DFT results

r2SCAN predicts that ZrPtAu₇ (Imm2, No. 44) has a V/N of 18 A^3/atom.
r2SCAN with spin–orbit coupling gives RaSeF (C2/m, No. 12) a spin-orbit-induced spin splitting in the valence band of 0.00 meV, a valence-band spin-splitting coefficient α of 0.00 eV Å, a conduction band spin-splitting energy of 0.00 meV and a spin-splitting coefficient α for conduction electrons of 0.00 eV Å.
r2SCAN+rVV10 predicts that a TbZn(110)/V₃Sb(110) junction has an ideal work of separation (W_sep) of 3.47 J m⁻², a minimum atom–atom distance between film and substrate of 2.55 Å and a ΔΦ (TbZn relative to V₃Sb) of -0.11 eV.
Experiment gives K2CuF4 (tetragonal) a longitudinal speed of sound of 4.42 km/s (298 K, Hill average of measured single-crystal constants, Brillouin scattering), a transverse speed of sound of 2.475 km/s (298 K, Hill average of single-crystal constants, Brillouin scattering) and a Debye temperature of 328.3 K (298 K, from elastic constants, Hill average of measured single-crystal constants, Brillouin scattering). r2SCAN gives K2CuF4 (Cmce) a ratio of bulk to shear moduli (K/G) of 2.14, a P-wave velocity VP of 4.57 km/s, a vt of 2.45 km/s, a vm of 2.74 km/s, a Debye temp. of 327 K and a minimum lattice thermal conductivity of 0.85 W/mK.
HSE06 gives L10 FePt (P4/mmm, No. 123) (uniaxial strain ∥ [100]: +3%, transverse dimensions constant) a min. optical phonon freq. at Γ (imag. as negative) of 148.4 1/cm.
r2SCAN+rVV10 predicts that NaPbScCl₆ (P3̄1c, No. 163) has an energy above the convex hull of 25 meV/atom, an E_coh of 3.87 eV atom⁻¹, a volumetric mass density of 3.37 g/cm3 and a formation energy per atom including spin-orbit coupling of -2.023 eV atom⁻¹.
r2SCAN+rVV10 gives monolayer hafnium diselenide contacted by silver(100) a work of adhesion W_adh for rigid separation of 0.750 J m⁻², an interlayer spacing at the contact of 2.592 Å and a contact work function of 4.326 eV.
r2SCAN+rVV10 gives Fr₃Cu₃Sb₂ (R3̄m, No. 166) a magnitude of CQ(Sb) of 1.05 MHz and a highest zero-field quadrupole resonance frequency of the Sb nuclei of 0.315 MHz.
r2SCAN gives Mg2ZnS3 (Cmc21) a r2SCAN electronic dielectric constant of 4.23.
r2SCAN predicts that Y₂Ir₂O₇ (Fd3̄m, No. 227) has an average linear coefficient of thermal expansion (CTE) at 100 K of 3.1 10⁻⁶/K, an average linear coefficient of thermal expansion (CTE) at 200 K of 5.5 10⁻⁶/K, an average linear coefficient of thermal expansion (CTE) at 300 K of 6.8 10⁻⁶/K, an average linear coefficient of thermal expansion (CTE) at 400 K of 7.5 10⁻⁶/K, an average linear coefficient of thermal expansion (CTE) at 500 K of 7.9 10⁻⁶/K and an average linear coefficient of thermal expansion (CTE) at 700 K of 8.2 10⁻⁶/K.
r2SCAN predicts that VRh₄Al₅ (P4/mmm, No. 123) has a V/N of 13 A^3/atom.
LDA predicts that a neutral hafnium vacancy defect in HfSeH₂ (R3m, No. 160) (32-atom simulation cell, with respect to the elemental phases) (remark: doubtful: it includes the strain energy of another functional's geometry) has a defect formation energy of 6.5 eV.